AlPt5 (Cmmm); r²SCAN; EFG tensor eigenvalue V_zz for Al: 0.64 ×10²¹ V/m²; η_Q(Al): 0.51; Al NQCC (absolute value): 2.28 MHz; position of the highest-frequency peak in the aluminum NQR spectrum: 0.652 MHz
Cr2ScRb3Se6 (C2/m); r2SCAN+rVV10; EFG tensor eigenvalue V_zz for Sc: 1.05 ×10²¹ V/m²; η_Q(Sc): 0.15; Sc NQCC (absolute value): 5.60 MHz; position of the highest-frequency peak in the scandium NQR spectrum: 1.20 MHz; EFG tensor eigenvalue V_zz for Cr: 0.156 ×10²¹ V/m²; η_Q(Cr): 0.41